Simulation summary

compound & space group & system & theory & result \\
\hline
ordered InAs$_{0.25}$P$_{0.75}$ & P$\bar{4}$3m & 2p3/2 core orbital of phosphorus & HSE06 hybrid DFT & binding energy from the valence band top 127.79 eV \\
Bi$_2$Rh$_2$Mg & Pmmn & - & r2SCAN meta-GGA & net spin moment (with spin-orbit coupling) 0.28 μB per formula unit \\